Computed values

We ran DFT (r2SCAN) on CrCoIr₂ (Pmmn, #59) and found that its size of the spin moment per chromium atom with spin-orbit interaction included is 2.18 Bohr magnetons, its size of the spin moment per cobalt atom with spin-orbit interaction included is 2.02 Bohr magnetons, its size of the spin moment per iridium atom with spin-orbit interaction included is 0.49 Bohr magnetons and its net μ_spin (SOC) is 0.62 μB per formula unit.

When Ti₃CoAu (Cmcm, #63) is calculated with DFT (r2SCAN), the size of the spin moment per cobalt atom with spin-orbit interaction included is 1.40 Bohr magnetons and the net μ_spin (SOC) is 1.29 μB per formula unit.

When CrPd₆Te₂ (I4mm, #107) is calculated with DFT (r2SCAN), the size of the spin moment per chromium atom with spin-orbit interaction included is 3.45 Bohr magnetons.

We ran DFT (r2SCAN) on SrTcTeO₆ (P312, #149) and found that its size of the spin moment per technetium atom with spin-orbit interaction included is 1.68 Bohr magnetons.

We ran r²SCAN+rVV10 on AmBr₂F (Cm, #8) and found that its size of the spin moment per americium atom with spin-orbit interaction included is 5.27 Bohr magnetons.

When Ti₄CrAu₃ (P4/mmm, #123) is calculated with DFT (r2SCAN), the size of the spin moment per chromium atom with spin-orbit interaction included is 1.61 Bohr magnetons.

When Mg₂NiTa₂O₈ (C2/c, #15) is calculated with r²SCAN+U, the size of the spin moment per nickel atom with spin-orbit interaction included is 1.71 Bohr magnetons and the net μ_spin (SOC) is 2.00 μB per formula unit.

When Cm(CN₂)Cl (P2₁/m, #11) is calculated with DFT (r2SCAN), the absolute local spin moment on curium including SOC is 6.36 Bohr magnetons.